First-principles data

Crystal & Symmetry & Case & measured & Method & Remark & Result \\
\hline
GaMg$_{2}$AgS$_{4}$ & I$\bar{4}$2m, #121 & (112) slab & - & r²SCAN & - & surface energy 0.8 J/m^2 \\
Al(111) with a Rh(111) overlayer & - & - & - & r2SCAN+rVV10 & - & work of separation W$_{sep}$ 4.81 J/m^2; shortest interfacial contact distance 2.32 Å; work function difference (Rh minus Al) 1.09 eV \\
In$_{4}$BiAgSe$_{8}$ & R3m, #160 & - & - & r2SCAN+rVV10 & - & electron occupation of the 4d subshell per silver atom 9.8; barycentre of the filled part of the Ag 4d band referenced to the Fermi energy -3.27 eV; electron occupation of the 6s subshell per bismuth atom 2.0; barycentre of the filled part of the Bi 6s band referenced to the Fermi energy -9.87 eV; electron occupation of the 6p subshell per bismuth atom 2.3; electron occupation of the 5s subshell per indium atom 1.0 \\
PdRb$_{2}$BrCl$_{2}$I & Amm2, #38 & - & - & LDA & - & calculated bandgap 1.0 eV \\
beta-vanadium(V) oxide & - & - & - & r2SCAN+D4 & - & E$_{exfol}$ 20.2 meV/Å^2 \\
BP(110) with a CdZnTe$_{2}$(100) [zincblende (110)] overlayer & - & - & - & r2SCAN+rVV10 & - & work of separation W$_{sep}$ 0.90 J/m^2; shortest interfacial contact distance 2.34 Å; interfacial dipole -0.80 eV \\
amorphous Al0.9B0.1O1.5 on GaN & - & - & - & r²SCAN & a learned potential made the glass & gate insulator density ρ$_{ins}$ 2.74 g/cm³; ε$_{inf}$ (insulator) 2.55 \\
HfFe$_{2}$Sb & Fm$\bar{3}$m, #225 & - & - & r²SCAN & - & maximum integrated spin magnetization within an atomic sphere 1.70 μ_B \\
RhZr$_{3}$Se & Cmcm, #63 & - & - & r²SCAN & - & free-carrier plasma energy without interband screening 2.92 eV; minimum unscreened plasma energy over polarizations 2.14 eV; lowest plasmon energy 16.54 eV; localized surface plasmon resonance quality factor −ε$_{1}$/ε$_{2}$ at 633 nm 0.05; solar absorptance at zero transmittance 45 %; visible light transmission (VLT) through a 10 nm film 28 % \\
elpasolite cesium lithium yttrium chloride & - & - & refractive index 1.81 (at 305 nm) & HSE & - & high-frequency dielectric constant ε$_{∞}$ 2.82; refractive index (RI) 1.68; birefringence magnitude 0.000; normal-incidence reflectivity from ε$_{∞}$ 0.064; electronic polarizability α$_{e}$ 25.3 Å³ per formula unit \\
Hg0.0625Zn0.375Cd0.5625S0.1875Se0.8125/Hg0.5Cd0.5S0.6875Se0.3125 on InP(001) & - & - & - & HSE06 + spin-orbit coupling & - & barrier height for electrons going from Hg$_{0.0625}$Zn$_{0.375}$Cd$_{0.5625}$S$_{0.1875}$Se$_{0.8125}$ to Hg$_{0.5}$Cd$_{0.5}$S$_{0.6875}$Se$_{0.3125}$ -0.678 eV; barrier height for holes going from Hg$_{0.0625}$Zn$_{0.375}$Cd$_{0.5625}$S$_{0.1875}$Se$_{0.8125}$ to Hg$_{0.5}$Cd$_{0.5}$S$_{0.6875}$Se$_{0.3125}$ -0.035 eV; calculated band gap E$_{g}$ of Hg$_{0.0625}$Zn$_{0.375}$Cd$_{0.5625}$S$_{0.1875}$Se$_{0.8125}$ 1.612 eV; calculated band gap E$_{g}$ of Hg$_{0.5}$Cd$_{0.5}$S$_{0.6875}$Se$_{0.3125}$ 0.899 eV \\
Zn$_{3}$PtNb$_{12}$ & Pmmm, #47 & - & - & r²SCAN & - & average QTAIM charge of Nb 0.37 e; average QTAIM charge of Pt -2.06 e; average QTAIM charge of Zn -0.77 e \\
Ag$_{5}$Ca & P6/mmm, #191 & - & - & r²SCAN & - & first-neighbor distance r(Ag–Ag) 2.79 Å; shortest Ca–Ag distance 3.22 Å \\
AlZr$_{2}$Hf$_{3}$ & Cmmm, #65 & - & - & r²SCAN & - & enthalpy of formation -0.1 eV per atom \\
TaNb2Ga & P4/mmm & - & - & r²SCAN & - & free-carrier plasma energy without interband screening 3.81 eV; minimum unscreened plasma energy over polarizations 3.58 eV; lowest plasmon energy 19.78 eV; localized surface plasmon resonance quality factor −ε$_{1}$/ε$_{2}$ at 633 nm 0.11; solar absorptance at zero transmittance 39 %; visible light transmission (VLT) through a 10 nm film 18 % \\
Sn$_{4}$Ni$_{3}$U$_{3}$ & I$\bar{4}$3d, #220 & neutral missing U atom, U-rich & - & r²SCAN & - & formation energy of the unrelaxed defect 3.44 eV; ΔM$_{tot}$ 2.3 μ_B \\
GaRh$_{2}$La & R$\bar{3}$m, #166 & - & - & r²SCAN & - & interband imaginary permittivity ε″ at 3 eV 15; interband imaginary permittivity ε″ at 5 eV 5.6 \\
AlZn$_{2}$CuS$_{4}$ & I$\bar{4}$2m, #121 & - & - & r²SCAN & - & barycentre of the filled part of the S 3p band referenced to the valence band edge E$_{v}$ -3.71 eV \\
NiFeIrO6 & P-31c & - & - & r2SCAN+U & - & electron occupation of the 3d subshell per nickel atom 8.1; barycentre of the filled part of the Ni 3d band referenced to the Fermi energy -3.18 eV; electron occupation of the 3d subshell per iron atom 5.6; barycentre of the filled part of the Fe 3d band referenced to the Fermi energy -5.94 eV; electron occupation of the 5d subshell per iridium atom 6.0; barycentre of the filled part of the Ir 5d band referenced to the Fermi energy -5.49 eV \\
ZrMgN$_{2}$ & R$\bar{3}$m, #166 & substitutional Ni on the Zr site & - & r2SCAN with HSE06 band edges & further charges may be stable & (0/−) charge transition level above the VBM 0.92 eV; (0/−) charge transition level below the CBM 1.12 eV; (−/2−) charge transition level above the VBM 0.95 eV; (−/2−) charge transition level below the CBM 1.09 eV \\
Ni6Ga5 & C2/m & - & - & r²SCAN & - & enthalpy of formation -0.4 eV per atom \\
strontium orthostannate (Sr$_{2}$SnO$_{4}$) & Pbam, #55 & temp. 300 K & - & r²SCAN & - & ω at 50% κ$_{ph}$ accumulation 60 cm-1; ω at 90% κ$_{ph}$ accumulation 169 cm-1 \\
SnTi$_{2}$O$_{6}$ & P$\bar{3}$1m, #162 & substitutional Al on the Sn site, under the most favorable growth conditions for the defect & - & r2SCAN with HSE06 band edges & - & formation energy E$_{f}$ of the defect with charge -1 for a Fermi level at the top of the valence band 3.19 eV \\
tetragonal HfO$_{2}$(101) with a DyH$_{2}$(111) overlayer & - & - & - & r2SCAN+rVV10 & this method failed a lab check: work of separation & work of separation W$_{sep}$ 2.13 J/m^2 \\